r²SCAN+rVV10 gives Fr2VSe2S (C2/m) a distance to the convex hull of 8 meV atom⁻¹, a ρ of 5.14 g/cm3 and a ΔH_f (incl. SOC) of -1.302 eV per atom.